{"compound": "half-Heusler titanium cobalt antimonide", "system": "substitutional germanium impurity at the antimony site (GeSb), at the defect's most favorable μ limit", "method": "r²SCAN with HSE06 band edges", "formation energy E_f of the defect with charge 0 for a Fermi level at the top of the valence band [eV]": 0.76, "formation energy E_f of the defect with charge -1 for a Fermi level at the top of the valence band [eV]": 0.79}
{"compound": "Ag3NbS4", "space_group": "P-43m", "system": "interstitial H, in the growth that favours it most", "method": "r²SCAN+rVV10 with HSE06 band edges", "formation energy E_f of the defect with charge +1 for a Fermi level at the top of the valence band [eV]": 0.87, "formation energy E_f of the defect with charge 0 for a Fermi level at the top of the valence band [eV]": 2.14, "formation energy E_f of the defect with charge -1 for a Fermi level at the top of the valence band [eV]": 3.85}
{"compound": "Cu2CdSnTe4", "space_group": "I-42m", "system": "Sn vacancy, in the growth that favours it most", "method": "r²SCAN+rVV10 with HSE06 band edges", "formation energy E_f of the defect with charge +2 for a Fermi level at the top of the valence band [eV]": 2.04, "formation energy E_f of the defect with charge +1 for a Fermi level at the top of the valence band [eV]": 2.30, "formation energy E_f of the defect with charge -2 for a Fermi level at the top of the valence band [eV]": 3.18, "formation energy E_f of the defect with charge -3 for a Fermi level at the top of the valence band [eV]": 3.79, "formation energy E_f of the defect with charge -4 for a Fermi level at the top of the valence band [eV]": 5.40}
{"compound": "B1 magnesium oxide", "system": "substitutional boron impurity at the magnesium site (BMg), at the defect's most favorable μ limit", "method": "r²SCAN with HSE06 band edges", "formation energy E_f of the defect with charge 0 for a Fermi level at the top of the valence band [eV]": 4.74, "formation energy E_f of the defect with charge -1 for a Fermi level at the top of the valence band [eV]": 11.02}
{"compound": "Be2SnGeP4", "space_group": "I-4", "system": "Ge on Sn's site, in the growth that favours it most", "method": "r²SCAN with HSE06 band edges", "formation energy E_f of the defect with charge 0 for a Fermi level at the top of the valence band [eV]": -0.02}
{"compound": "ditellurium pentoxide", "space_group": "P2₁", "system": "substitutional nitrogen impurity at the oxygen site (NO), 2a position, fractional coordinates 0.03, 0.65, 0.1, equilibrated with the crystal's decomposition phases", "method": "r²SCAN with HSE06 band edges", "formation energy E_f of the defect with charge +3 for a Fermi level at the top of the valence band [eV]": 1.91, "formation energy E_f of the defect with charge +2 for a Fermi level at the top of the valence band [eV]": 2.59, "formation energy E_f of the defect with charge 0 for a Fermi level at the top of the valence band [eV]": 4.70, "formation energy E_f of the defect with charge -1 for a Fermi level at the top of the valence band [eV]": 6.33}
{"compound": "Cu1 S5 Sb2 Sc1", "space_group": "Cmc2₁", "system": "copper vacancy (VCu), at the defect's most favorable μ limit", "method": "r²SCAN+rVV10 with HSE06 band edges", "formation energy E_f of the defect with charge 0 for a Fermi level at the top of the valence band [eV]": 1.32, "formation energy E_f of the defect with charge -1 for a Fermi level at the top of the valence band [eV]": 1.35}
{"compound": "sinnerite (Cu6As4S9)", "system": "Er on Cu's site, site 1a at 0.85 0.94 0.61, in the growth that favours it most", "method": "r²SCAN with HSE06 band edges", "remark": "further charges may be stable", "formation energy E_f of the defect with charge +2 for a Fermi level at the top of the valence band [eV]": 1.58, "formation energy E_f of the defect with charge 0 for a Fermi level at the top of the valence band [eV]": 2.28}